compound; space group; method; volume-normalised absorption cross-section of a small spherical particle in water over 400–700 nm [μm²/μm³]; volume-normalised absorption cross-section of a small spherical particle in water over 700–1350 nm [μm²/μm³]
Sc3Ru3Ge2P; P-62m; r2SCAN meta-GGA; 11; 4.3